Simulation summary

GeBi3SbSe7 (P3m1) was studied in rev-vdW-DF2, where its unit cell volume equals 329.3 Å³ and its number of formula units Z equals 1.

Within r²SCAN+rVV10, KSc(C2O4)2·2H2O (P6222) is found to have a unit cell volume of 767.4 Å³ and a number of formula units Z of 3.

Within GGA-PBEsol, FrInCu2S2 (C2/m) is found to have a unit cell volume of 349.2 Å³ and a number of formula units Z of 2.

Fe5Ga (C2/m) was studied in r²SCAN, where its unit cell volume equals 143.5 Å³ and its number of formula units Z equals 2.